DFT results

Within r²SCAN, PdIrSc$_2$ (P4/mmm, tetragonal) is found to have a lightness in the CIE L*a*b* color space of 73, a CIE a* of 1, a b* of 16 and a C* of 16.

Within r2SCAN+rVV10, Ni$_4$Pd$_2$Pt (R3m, rhombohedral) is found to have a magnetic moment of 0.61 μB per atom.

Within GGA-PBEsol, Sn$_3$Mo$_4$Hf$_4$ScB$_{12}$ (P-3m1, trigonal) is found to have a theoretical density of 9.39 g/cm³, a signed distance to the hull of all other phases (positive above) of 96 meV atom⁻¹ and a N(E$_F$) of 0.30 per eV per atom.

RhScTe (F-43m, cubic) was studied in DD-RSH-CAM with spin-orbit coupling, where its calculated lowest direct band-to-band transition energy minus band gap in DD-RSH-CAM equals 0.00 eV.

Within r²SCAN, Co$_4$ThYB$_4$ (P4/mmm, tetragonal) is found to have a minimum plasma frequency over all directions of 3.26 eV, a max. eigenvalue of the ω$_p$ tensor of 4.20 eV, an a-axis plasma frequency of 3.26 eV, an ω$_p$ (E ∥ b) of 3.26 eV, a plasma frequency along the c axis of 4.20 eV and an rms group velocity of electrons at the Fermi energy of 4.49 10⁵ m/s.

Within r²SCAN, Nb$_3$Te$_2$ (I4/mmm, tetragonal) is found to have a r2SCAN resistivity of a square wire of width 8 nm at 300 K of 34.9 μΩ-cm.

Pb$_2$CuO$_4$H$_4$Cl$_2$ (P4mm, tetragonal) was studied in r2SCAN+rVV10 and HSE06, where its maximum longitudinal piezoelectric stress coefficient equals 0.06 C/m², its longitudinal piezoelectric d constant maximised over direction equals 1.0 pC/N, its highest piezoelectric d constant for shear deformation equals 1.8 pC/N, its absolute value of the hydrostatic piezoelectric modulus d$_h$ equals 1.5 pC/N, its piezoelectric voltage constant g$_{33}$ maximized over crystal orientation equals 10.7 mV m/N and its square of the maximum thickness-mode electromechanical coupling factor equals 0.1 %.

Cu4CrSe4 (I-42m) (at 300 K) was studied in r²SCAN, where its phonon frequency at 50% of cumulative κ$_{lat}$ (grain size 100 nm) equals 37 cm^-1 and its phonon frequency at 90% of cumulative κ$_{lat}$ (grain size 100 nm) equals 76 cm^-1.